First-principles data

Compound, Space group, Functional, Result
AlGa2N5Sc2, I-4m2, PET-OMAD-S (machine-learned potential), cell volume (20 atoms) 245.5 Å³
HfPd5, Cmmm, r2SCAN, conventional cell volume 186.5 Å³; number of formula units Z 2
Ca4SeTe3, Cmmm, PET-MAD-S 1.6 (machine-learned potential), cell volume V 494.8 Å³; number of formula units Z 2
MgCd3O4, Pm-3m, MACE-MPA-0 (machine-learned potential), unit cell volume 102.8 Å³; number of formula units Z 1
MgSn3, Pm-3m, LDA, unit cell volume (Z = 1) 97.10 Å³
Ba2InSb2Tl, Cm, PET-OMat-S+D3(BJ) (machine-learned potential), unit cell volume 904.4 Å³; number of formula units Z 4; volume per atom 37.68 Å³
F30O6W7, R-3, rVV10, "conventional cell volume (hexagonal axes, Z = 3) 1811 Å³"
Bi2Sb2SeSTe4, Cm, PBE+D3(BJ), cell volume V 602.8 Å³; number of formula units Z 2; volume per atom 30.14 Å³
CrNi8V, P4/m, OFR2, conventional cell volume (10 atoms) 105.4 Å³; volume per atom 10.54 Å³
NiRhSb, P4/nmm, r2SCAN, unit cell volume (6 atoms) 91.62 Å³; volume per atom 15.27 Å³
GeTiZr, P-62m, PBEsol, unit-cell volume 163.5 Å³; number of formula units Z 3
Tl2CuF8, C2/m, r2SCAN, cell volume V 288.4 Å³; number of atoms in the cell 22; volume per atom 13.11 Å³
C2MoSi2Ti3, Pmm2, HISS, cell volume (8 atoms) 105.6 Å³
AlCdSbTe, Pmm2, r2SCAN, cell volume V 128.8 Å³; number of atoms in the cell 4
Mg, I4/mmm, r2SCAN, unit-cell volume (2 atoms) 45.04 Å³
2H graphite (C), -, r2SCAN+rVV10, volume of the conventional unit cell 34.70 Å³; number of atoms in the cell 4